Simulation summary

[GGA-PBEsol] O8Si3Zr (space group Cmmm): unit cell volume (Z = 2) = 217.3 Å³
[MACE-MPA-0 (machine-learned potential)] FePdSc (space group Imma): unit cell volume (12 atoms) = 194.3 Å³
[PET-MAD-S 1.6 (machine-learned potential)] V4Pt (space group R-3m): unit cell volume (hexagonal axes) = 202.6 Å³, number of formula units Z = 3
[r2SCAN+rVV10] Y2Mn2Te5 (space group C2/m): unit cell volume = 542.9 Å³, number of formula units Z = 2
[r²SCAN] ScTi2InN (space group P4/mmm): unit cell volume = 78.55 Å³, number of atoms in the cell = 5, volume per atom = 15.71 Å³
[HSE] TaO2F (space group Imma): unit cell volume = 242.3 Å³, number of atoms in the cell = 16
[GGA-PBEsol] cubic lanthanum titanium trioxide: unit cell volume (5 atoms) = 59.63 Å³
[r²SCAN] Au4In3Sr2Zn (space group P-4m2): unit cell volume = 243.2 Å³, number of formula units Z = 1
[r2SCAN+U] CaF6V (space group P-1): unit cell volume = 120.2 Å³, number of formula units Z = 1, volume per atom = 15.03 Å³
[r2SCAN+D3(BJ)] OsF6 (osmium hexafluoride) (space group P-31m): unit cell volume = 92.96 Å³, number of atoms in the cell = 7, volume per atom = 13.28 Å³
[HSE] Cd2CuGaS4 (space group I-42m): unit cell volume = 353.9 Å³, number of formula units Z = 2, volume per atom = 22.12 Å³
[GGA-PBEsol] Cd4MgS3SeTe (space group Cm): unit cell volume = 536.2 Å³, number of formula units Z = 2
[SevenNet-0 (machine-learned potential)] LuTaO4 (lutetium tantalate) (space group I4_1md): unit cell volume = 310.5 Å³, number of atoms in the cell = 24
[r²SCAN] CaMoN3 (space group C2/m): unit cell volume (20 atoms) = 279.2 Å³, volume per atom = 13.96 Å³
[rev-vdW-DF2] Al4Pd2Sc3 (space group P-6): unit cell volume = 161.1 Å³, number of atoms in the cell = 9, volume per atom = 17.90 Å³
[mBEEF] C2Ta3Ti (space group P3m1): unit cell volume (6 atoms) = 79.99 Å³
[r²SCAN] MnS2Sn (space group P4/nmm): unit cell volume = 221.4 Å³, number of atoms in the cell = 8, volume per atom = 27.68 Å³
[r²SCAN] Nb2PRbS10 (space group Pc): unit cell volume (Z = 2) = 699.4 Å³
[rev-vdW-DF2] GaIn3N3Sb (space group P3m1): unit cell volume (Z = 1) = 148.7 Å³
[r²SCAN] BaFe2S2Se2 (space group Cm): unit cell volume = 345.4 Å³, number of formula units Z = 2
[r2SCAN+rVV10] K2P5Rh3Ru3 (space group I-4m2): unit cell volume (26 atoms) = 473.7 Å³
[r²SCAN] Ag3Pd8 (space group C2/m): unit cell volume = 342.5 Å³, number of formula units Z = 2, volume per atom = 15.57 Å³
[SevenNet-l3i5 (machine-learned potential)] BaCa3S4 (space group P4/mmm): unit cell volume = 211.1 Å³, number of atoms in the cell = 8
[MS-PBEl] AlAsIn3Sb3 (space group Pm): unit cell volume = 259.4 Å³, number of atoms in the cell = 8
[r²SCAN] GeIr6Zn5 (space group Cmmm): unit cell volume = 325.7 Å³, number of formula units Z = 2
[GGA-PBEsol] Cd3Te5Zn2 (space group Cm): unit cell volume = 629.9 Å³, number of formula units Z = 2
[r²SCAN] Co2Ir (space group Cm): unit cell volume (12 atoms) = 146.2 Å³
[HSE06+D3] MoS2 (molybdenum disulphide) (space group P6_3/mmc): unit cell volume = 99.78 Å³, number of atoms in the cell = 6
[r²SCAN] B2C2Pr (space group P4/mbm): unit cell volume (10 atoms) = 113.2 Å³
[r²SCAN] Ba2ZnSi2O7 (space group P-421m): unit cell volume (Z = 2) = 365.3 Å³, volume per atom = 15.22 Å³
[GGA-PBEsol] CaNb2O8Ti (space group I-4m2): unit cell volume = 309.6 Å³, number of formula units Z = 2
[MACE-MPA-0+D3(BJ) (machine-learned potential)] LiTaO3 (space group Pm-3m): unit cell volume (Z = 1) = 61.45 Å³